{"formula": "MgIr3Sn6", "sg": "I4/mmm", "xc": "DFT (r2SCAN)", "unit cell volume [Å³]": 828.0, "number of atoms in the cell": 40}
{"formula": "NpCo2", "sg": "Fd-3m", "xc": "PET-OMat-S (machine-learned potential)", "unit cell volume (Z = 8) [Å³]": 328.2}
{"formula": "MoRh2B2", "sg": "Cc", "xc": "DFT (r2SCAN)", "unit cell volume [Å³]": 217.8, "number of formula units Z": 4}
{"formula": "LuHf2NbO8", "sg": "I-4", "xc": "hybrid DFT (HSE06)", "unit cell volume (24 atoms) [Å³]": 273.7}